Formula  Symmetry  Method  Result
LaCuO  P4/nmm, no. 129  r2SCAN+D4  conventional cell volume (Z = 2) 117.9 Å³
Ta2Co2GeSi  Pmc21  vdW-DF2  unit cell volume 174.0 Å³; number of formula units Z 2; volume per atom 14.50 Å³
CaLu2MgO5  Cmcm, no. 63  GGA-PBE  unit cell volume 464.0 Å³; number of atoms in the cell 36
RhCuAl4  P4/mcc  rev-vdW-DF2  cell volume (12 atoms) 185.8 Å³
ordered Ga0.5Al1.5BSb3  P3m1, no. 156  GGA-PBEsol  conventional cell volume 303.4 Å³; number of atoms in the cell 12
LiPF6  Fm-3m, no. 225  r2SCAN0  unit cell volume (Z = 4) 373.8 Å³
Ba4Ti2Nb10O17F2  I4/mmm, no. 139  r²SCAN  unit-cell volume 958.3 Å³; number of formula units Z 2
ScLiGaAl  Pmmm, no. 47  HSE  unit cell volume 69.07 Å³; number of atoms in the cell 4
LaThN2I  P21/m  HISS+SOC  unit-cell volume (10 atoms) 259.0 Å³; volume per atom 25.90 Å³
Ba3SrHf2Re2O12  Pn-3m, no. 224  r²SCAN  conventional cell volume 549.6 Å³; number of formula units Z 2
K4Ba4AsP3  P-43m, no. 215  r²SCAN  cell volume 453.0 Å³; number of formula units Z 1
ZrNi4Sn  F-43m, no. 216  GGA-PBEsol  cell volume V 319.5 Å³; number of atoms in the cell 24; volume per atom 13.31 Å³